Computed values

- Mg$_{2}$HgF$_{6}$ [#12]: hybrid DFT (HSE06) total magnetic moment per atom 0.00 μB per atom
- Mn$_{4}$CrS$_{5}$ [#36]: DFT (r2SCAN) total magnetic moment per atom 0.10 μB per atom
- stannite Cu2ZnSiTe4 [I-42m]: DFT (r2SCAN) total magnetic moment per atom 0.00 μB per atom
- Li$_{2}$CuW$_{2}$O$_{8}$ [#2]: DFT (PBE) total magnetic moment per atom 0.00 μB per atom
- LuPdCd [P-62m]: DFT (r2SCAN) total magnetic moment per atom 0.00 μB per atom
- Zn2TiSnO6 [R3]: r²SCAN+rVV10 total magnetic moment per atom 0.00 μB per atom
- CsHgAs [#63]: DFT (r2SCAN) total magnetic moment per atom 0.00 μB per atom
- PbSc$_{2}$Zr$_{2}$O$_{6}$ [#139]: DFT (r2SCAN) total magnetic moment per atom 0.00 μB per atom
- RhGe$_{3}$BAs$_{4}$ [#1]: DFT (r2SCAN) total magnetic moment per atom 0.00 μB per atom
- FeNbI$_{4}$F$_{2}$ [#12]: DFT (r2SCAN) total magnetic moment per atom 0.00 μB per atom
- Cs$_{3}$AgGe$_{4}$ [#59]: DFT (r2SCAN) total magnetic moment per atom 0.00 μB per atom
- TiV$_{8}$ [#139]: DFT (PBE) total magnetic moment per atom 0.00 μB per atom